1. C4H6Cl2CuN2O2 (Pc): r²SCAN+rVV10 average net Bader charge per Cu atom 1.08 e, average net Bader charge per C atom 0.75 e, average net Bader charge per O atom -1.24 e, average net Bader charge per N atom -1.31 e, average net Bader charge per H atom 0.38 e, average net Bader charge per Cl atom -0.63 e
2. Lu3CdN (Pm-3m, cubic): DFT (r2SCAN) average net Bader charge per Lu atom 1.45 e, average net Bader charge per Cd atom -2.31 e, average net Bader charge per N atom -2.05 e
3. RbLiV2O6 (C2/c): DFT (r2SCAN) average net Bader charge per Rb atom 0.89 e, average net Bader charge per Li atom 0.91 e, average net Bader charge per V atom 2.27 e, average net Bader charge per O atom -1.06 e
4. Zr3MoAl8 (R3m, rhombohedral): DFT (r2SCAN) average net Bader charge per Zr atom 1.03 e, average net Bader charge per Mo atom -0.48 e, average net Bader charge per Al atom -0.33 e
5. Sr2Pt4GeAs3 (P-4m2): DFT (r2SCAN) average net Bader charge per Sr atom 1.44 e, average net Bader charge per Pt atom -0.77 e, average net Bader charge per Ge atom 0.33 e, average net Bader charge per As atom -0.04 e
6. TlCrH2Cl8 (P-1): r²SCAN+U+rVV10 average net Bader charge per Tl atom 1.39 e, average net Bader charge per Cr atom 1.66 e, average net Bader charge per H atom 0.42 e, average net Bader charge per Cl atom -0.49 e
7. Pu3Au4Al2 (C2/m, monoclinic): DFT (r2SCAN) average net Bader charge per Pu atom 1.38 e, average net Bader charge per Au atom -1.72 e, average net Bader charge per Al atom 1.37 e
8. SrAgRhF6 (P312, trigonal): DFT (r2SCAN) average net Bader charge per Ag atom 0.78 e, average net Bader charge per Sr atom 1.76 e, average net Bader charge per Rh atom 1.68 e, average net Bader charge per F atom -0.70 e
9. HfAgAuZn (F-43m, cubic): DFT (r2SCAN) average net Bader charge per Hf atom 1.67 e, average net Bader charge per Ag atom -0.27 e, average net Bader charge per Au atom -1.22 e, average net Bader charge per Zn atom -0.18 e
10. LiHgPd2F8 (C2/m, monoclinic): DFT (r2SCAN) average net Bader charge per Li atom 0.93 e, average net Bader charge per Hg atom 1.37 e, average net Bader charge per Pd atom 1.42 e, average net Bader charge per F atom -0.64 e
11. Cu8AuSe6 (R-3): DFT (r2SCAN) average net Bader charge per Cu atom 0.33 e, average net Bader charge per Au atom 0.21 e, average net Bader charge per Se atom -0.48 e
12. Sc3AgS (Pnma): DFT (r2SCAN) average net Bader charge per Sc atom 1.34 e, average net Bader charge per Ag atom -2.25 e, average net Bader charge per S atom -1.76 e
13. NaLi2MnH6 (R3, rhombohedral): DFT (r2SCAN) average net Bader charge per Na atom 0.85 e, average net Bader charge per Li atom 0.88 e, average net Bader charge per Mn atom 0.94 e, average net Bader charge per H atom -0.59 e
14. Ti3SiC2 (P63/mmc): DFT (r2SCAN) average net Bader charge per Ti atom 1.63 e, average net Bader charge per Si atom -1.05 e, average net Bader charge per C atom -1.92 e
15. Pd6GaTe (P4/mmm, tetragonal): DFT (r2SCAN) average net Bader charge per Pd atom -0.17 e, average net Bader charge per Ga atom 0.68 e, average net Bader charge per Te atom 0.36 e
16. Pt7Sn3 (C2/m, monoclinic): DFT (r2SCAN) average net Bader charge per Pt atom -0.49 e, average net Bader charge per Sn atom 1.14 e